Calculated properties

At the rVV10 level, C7H4F2Se (P21/m, no. 11) shows a unit cell volume of 373.9 Å³ and a number of atoms in the cell of 28. According to DFT-PBEsol, Ag2CdGeSe2S2 (C2, no. 5) has a unit cell volume of 381.7 Å³ and a number of formula units Z of 2. According to DFT-r2SCAN, Cu2CdSnTe4 (I-4) has a unit cell volume (16 atoms) of 483.7 Å³. At the DFT-r2SCAN level, YTiF7 (P21/c, no. 14) shows a unit cell volume of 494.6 Å³ and a number of formula units Z of 4.